Simulation summary

r2SCAN predicts that Li4RhH5 [I4/m] has a volume of the conventional unit cell of 158.4 Å³, a number of atoms in the cell of 20 and a volume per atom of 7.920 Å³.

SevenNet-l3i5 (machine-learned potential) predicts that Ag<sub>2</sub>CaBaTeSF<sub>2</sub> [Imm2, orthorhombic] has a volume of the conventional unit cell (32 atoms) of 698.0 Å³ and a volume per atom of 21.81 Å³.